When SnZn on amorphous ZrO2 is calculated with r2SCAN (remark: a learned potential made the glass; this method failed a lab check: effective work function on HfO₂), the EWF is 4.036 eV.
When ZnCN2 [R-3m, #166] is calculated with r2SCAN, the total (electronic + ionic) dielectric constant is 16.
When Al6C3N2 [R-3m] is calculated with PBEsol, the C44 is 94.34 GPa, the Poisson's ratio (Hill) is 0.245, the longitudinal sound velocity v_l (polycrystalline) is 10.12 km/s, the v_t (polycrystal) is 5.886 km/s and the elastic-constant Debye temperature T_D is 868.3 K.
When Hf4RhCu [P4/mmm, #123] is calculated with r2SCAN, the interstitial electron count per f.u. is 0.31.
When a B(N) center (site 1 of 3) in Nb3WCN3 [P3m1, #156] (site fraction 1/12) is calculated with HSE06, the energy of substitution is 3.5 eV.
We ran r2SCAN on scheelite-type LuVO4 and found that its root-mean-square displacement of Lu along one axis at 298 K is 0.065 Å, its root-mean-square displacement of V along one axis at 298 K is 0.062 Å and its root-mean-square displacement of O along one axis at 298 K is 0.081 Å.
We ran r²SCAN+U on Cu3Ni(OH)6Cl2 [R-3m, #166] and found that its phonon cut-off frequency ν_max is 3526 1/cm, its maximum ω_LO(Γ) is 3526 1/cm, its average phonon frequency is 771 1/cm, its Debye temperature Θ_D based on the mean phonon frequency ⟨ω⟩ is 1479 K, its largest phonon DOS gap is 2437 1/cm and its energy of zero-point lattice vibrations is 143.4 meV/atom.
When Zr2CoNi [P21/m, #11] is calculated with HSE06, the lowest q = 0 optical phonon frequency ν_opt (minus sign if imaginary) is 100.2 1/cm.